Calculations on Ga3Ni4Mn (space group R-3m) with r²SCAN, harmonic yield a ratio of the lowest phonon gap's upper edge to its lower (1 if there is no gap) by r2SCAN of 1, a zero-point energy by r2SCAN of 31.5 meV per atom and a vibrational entropy at 298 K by r2SCAN of 260.8 J/(mol K). With r²SCAN+rVV10, we obtain for Sn2LiNaSe4 (space group Fmm2) an energy above hull of 58 meV/atom, a cohesive energy of 3.33 eV/atom, a states at Fermi level of 0.15 per eV per atom, an unenhanced Sommerfeld coefficient of 2.88 mJ/(mol K²), a density of 4.94 g/cm³ and a formation energy with spin-orbit coupling of -0.770 eV/atom. Calculations on Sr3SeO6 (space group P21/c) with DFT (r2SCAN) yield a vibrational entropy (50 K) of 20 J/(mol K), a vibrational entropy (100 K) of 66 J/(mol K), a vibrational entropy (200 K) of 154 J/(mol K), a vibrational entropy (298 K) of 226 J/(mol K), a vibrational entropy (600 K) of 379 J/(mol K) and a vibrational entropy (1000 K) of 501 J/(mol K). Calculations on K2MnF6 (space group Fm-3m) with a learned potential, harmonic, at constant volume, without any electrons' part, on a structure that the potential relaxed and DFT didn't yield a harmonic heat capacity at 298 K by a learned potential of 187.2 J/(mol K). With DFT (r2SCAN), we obtain for CaBa (space group Pmma) a cohesive energy of 2.08 eV/atom, a states at Fermi level of 0.73 per eV per atom, an unenhanced Sommerfeld coefficient of 3.46 mJ/(mol K²) and a density of 2.70 g/cm³. Calculations on Cu3Zr2Sc (space group Cmmm) with DFT (r2SCAN) yield an energy above hull of 42 meV/atom, a cohesive energy of 4.67 eV/atom, a states at Fermi level of 0.71 per eV per atom, an unenhanced Sommerfeld coefficient of 10.08 mJ/(mol K²) and a density of 6.73 g/cm³. Calculations on W2TiC2 (space group Immm) with PBEsol+DMFT yield an electronic heat capacity coefficient γ of 5.220 mJ/(mol K²). With PET-MAD, harmonic, at constant volume, on a structure that the potential relaxed and DFT didn't, we obtain for CuGa3O5 (space group P21/m) a harmonic heat capacity at 298 K by a learned potential of 169.2 J/(mol K). Calculations on Al2Ir2Fe2MnTi (space group C2) with DFT (r2SCAN) yield an energy above hull of 67 meV/atom, a cohesive energy of 5.43 eV/atom, a states at Fermi level of 0.44 per eV per atom, an unenhanced Sommerfeld coefficient of 8.32 mJ/(mol K²), a density of 10.12 g/cm³ and a formation energy with spin-orbit coupling of -0.592 eV/atom. With PET-MAD, harmonic, at constant volume, on a structure that the potential relaxed and DFT didn't, we obtain for Ga3AuO6 (space group P2/m) a harmonic heat capacity at 298 K by a learned potential of 186 J/(mol K). Calculations on CdZr2N (space group P63/mmc) with r²SCAN, harmonic, at constant volume yield a harmonic heat capacity at 298 K by r2SCAN of 87.6 J/(mol K). With DFT (r2SCAN), we obtain for Ag4ZnAl7 (space group P-3m1) an energy above hull of 17 meV/atom, a cohesive energy of 3.19 eV/atom, a states at Fermi level of 0.24 per eV per atom, an unenhanced Sommerfeld coefficient of 6.8 mJ/(mol K²) and a density of 5.84 g/cm³. With PBEsol+DMFT, we obtain for Ni7VGe2 (space group I4/mmm) an electronic heat capacity coefficient γ of 13.23 mJ/(mol K²). With DFT (r2SCAN), we obtain for Ga3Fe4V (space group Fmmm) an energy above hull of 134 meV/atom, a cohesive energy of 4.03 eV/atom, a states at Fermi level of 0.39 per eV per atom, an unenhanced Sommerfeld coefficient of 7.44 mJ/(mol K²) and a density of 8.07 g/cm³. Calculations on VSi2 (space group Fddd) (ε_biax = -1.5% in the (100) plane) with PBEsol+DMFT yield an electronic heat capacity coefficient γ of 4.323 mJ/(mol K²). Experimentally, unstrained VSi2 (P6222) has a Sommerfeld coefficient of 6.06 mJ/(mol K²) (low-temperature specific heat). With DFT (r2SCAN), we obtain for TiRh2Si (space group I4/mmm) an energy above hull of 18 meV/atom, a cohesive energy of 6.01 eV/atom, a states at Fermi level of 0.29 per eV per atom, an unenhanced Sommerfeld coefficient of 2.76 mJ/(mol K²) and a density of 8.61 g/cm³. Calculations on AlN (space group P42/mnm) with DFT (r2SCAN) yield a vibrational entropy (50 K) of 0.2 J/(mol K), a vibrational entropy (100 K) of 2.2 J/(mol K), a vibrational entropy (200 K) of 10.6 J/(mol K), a vibrational entropy (298 K) of 20.4 J/(mol K), a vibrational entropy (600 K) of 46.4 J/(mol K) and a vibrational entropy (1000 K) of 69.6 J/(mol K). Measurements on AlN (wurtzite, P63mc) find a standard entropy of 20 J/(mol K) (298 K). With DFT (r2SCAN), we obtain for RuTa2Zr (space group Immm) an energy above hull of 68 meV/atom, a cohesive energy of 7.27 eV/atom, a states at Fermi level of 0.48 per eV per atom, an unenhanced Sommerfeld coefficient of 4.48 mJ/(mol K²), a density of 12.98 g/cm³ and a formation energy with spin-orbit coupling of -0.302 eV/atom. Calculations on Sn2Pd8Mn (space group Immm) with DFT (r2SCAN) yield an energy above hull of 46 meV/atom, a cohesive energy of 4.31 eV/atom, a states at Fermi level of 0.33 per eV per atom, an unenhanced Sommerfeld coefficient of 8.6 mJ/(mol K²), a density of 10.54 g/cm³ and a formation energy with spin-orbit coupling of -0.436 eV/atom. Calculations on In2SbP (space group I-42d) with r²SCAN+rVV10 yield a vibrational entropy (50 K) of 26.0 J/(mol K), a vibrational entropy (100 K) of 61.2 J/(mol K), a vibrational entropy (200 K) of 114.8 J/(mol K), a vibrational entropy (298 K) of 150.8 J/(mol K), a vibrational entropy (600 K) of 218.4 J/(mol K) and a vibrational entropy (1000 K) of 268.8 J/(mol K). Calculations on AuSrO2 (space group Pmma) with DFT (r2SCAN) yield an energy above hull of 130 meV/atom, a cohesive energy of 4.33 eV/atom, a states at Fermi level of 0.12 per eV per atom, an unenhanced Sommerfeld coefficient of 1.16 mJ/(mol K²), a density of 8.48 g/cm³ and a formation energy with spin-orbit coupling of -1.613 eV/atom. With DFT (PBEsol), we obtain for BeMgSe2 (space group Cm) a lowest optical phonon at the zone centre (negative if imaginary) of 55.34 cm⁻¹, a mean electronic relative permittivity of 5.517, a mean linear thermal expansion coefficient at 300 K of 5.858 10⁻⁶/K, a mean Grüneisen parameter at 300 K of 0.628, a heat capacity at constant pressure at 300 K of 86.80 J/(mol K) and an entropy at 298.15 K of 112.68 J/(mol K). With DFT (r2SCAN), we obtain for Ag2Pd4Ba3 (space group C2/m) an energy above hull of 94 meV/atom, a cohesive energy of 3.57 eV/atom, a states at Fermi level of 0.38 per eV per atom, an unenhanced Sommerfeld coefficient of 8.10 mJ/(mol K²) and a density of 7.19 g/cm³. Calculations on AlInTe3 (space group Cc) with r²SCAN+rVV10 yield an isochoric heat capacity (50 K) of 58.0 J/(mol K), an isochoric heat capacity (100 K) of 89.5 J/(mol K), an isochoric heat capacity (200 K) of 112.0 J/(mol K), an isochoric heat capacity (298 K) of 118.5 J/(mol K), an isochoric heat capacity (600 K) of 123.0 J/(mol K) and an isochoric heat capacity (1000 K) of 124.0 J/(mol K).